Simulation summary

DFT-r2SCAN gives TaMo4N3 [P-6m2] a magnetic moment of 0.00 μB/formula unit. DFT-r2SCAN predicts that LiCe4S5 [I4/m] has a magnetic moment of 4.64 μB/formula unit. DFT-r2SCAN predicts that K2HgSe2 [I4/mmm] has a magnetic moment of 0.00 μB/formula unit. r2SCAN+U+rVV10 predicts that Ca2Ni3O8 [C2/m] has a magnetic moment of 0.00 μB/formula unit. r2SCAN+U gives GaPuF6 [Fm-3m] a magnetic moment of 5.00 μB/formula unit. DFT-r2SCAN gives Mo2Mn3Co [R-3m] a magnetic moment of 2.33 μB/formula unit. DFT-r2SCAN gives Ca2FeNi3As4 [P-4m2] a magnetic moment of 0.00 μB/formula unit. r2SCAN+rVV10 predicts that Ti2SnO5 [P21/m] has a magnetic moment of 0.00 μB/formula unit. DFT-r2SCAN predicts that Rb2MgH4 [Pnma] has a magnetic moment of 0.00 μB/formula unit. r2SCAN+D4 predicts that LaV2Al20 [Fd-3m] has a magnetic moment of 0.00 μB/formula unit. r2SCAN+rVV10 gives YAl3Se6 [P21/c] a magnetic moment of 0.00 μB/formula unit. DFT-r2SCAN predicts that Th2ZrNbSb2 [Immm] has a magnetic moment of 0.00 μB/formula unit.